Simulation summary

Calculations on CdGeN2 (cadmium germanium nitride) [I-42d] (-0.8% equibiaxial strain in (001)) with HSE yield a theoretical smallest direct gap of 2.085 eV.
Measurements on unstrained BeO (wurtzite, P63mc) find a band gap of 10.59 eV. Calculations on wurtzite BeO [P63mc] (-2.25% uniaxial strain along [0001]) with r²SCAN yield a theoretical smallest direct gap of 8.588 eV.
Calculations on CsY2TlSe4 [P-6m2] (+1% axial strain along [0001] at fixed cross-section) with HSE yield a theoretical smallest direct gap of 3.028 eV.
With AK13, we obtain for MgAu2F8 [I422] a theoretical smallest direct gap of 2.396 eV.
Calculations on Sn2PtS3Se3 [P3m1] (-0.8% equibiaxial strain in (0001)) with SCAN0 yield a theoretical smallest direct gap of 2.804 eV.
With HSE, we obtain for ordered Sr0.8Ca0.2O [I4/m] a theoretical smallest direct gap of 4.979 eV.
With sX-LDA, we obtain for a (11-20) film of KIrS2 (about 11 Å thick (on the ordered crystal's own axes), with Cs for the outermost K) a theoretical smallest direct gap of 1.157 eV.
Calculations on Ga3Al4P7 [R3m] with HISS+SOC yield a theoretical smallest direct gap of 3.217 eV.
With HSE, we obtain for Mg4CdZnS6 [P2/m] (external pressure of 4 GPa) a theoretical smallest direct gap of 2.839 eV and a hole mass (harmonic mean over directions) of 0.731 m_e.
With HISS, we obtain for BeHg3S4 [P-43m] a theoretical smallest direct gap of 1.970 eV and a hole mass (harmonic mean over directions) of 0.845 m_e.
Calculations on Ca4AsSeSCl [I-4m2] (+1% axial strain along [100] at fixed cross-section) with r²SCAN yield a theoretical smallest direct gap of 1.805 eV.
With MN15, we obtain for ordered Ba0.8Sr0.2O [I4/m] (+3.38% [110]/[001] shear strain) a theoretical smallest direct gap of 4.965 eV.